Simulation summary

| Compound | Space group | Theory | Drude plasma frequency [eV] | Root mean square (RMS) electron velocity on the Fermi surface [×10⁵ m/s] | Interconnect figure of merit ρλ [×10⁻¹⁶ Ω m²] | Minimum unscreened plasma frequency [eV] | Maximum Drude plasma frequency [eV] | Resistivity × MFP along the best axis [×10⁻¹⁶ Ω m²] |
|---|---|---|---|---|---|---|---|---|
| SrCu$_{2}$Ge | P6$_{3}$/mmc | r²SCAN | 4.83 | 7.42 | 16.7 | 3.15 | 5.48 | 13.7 |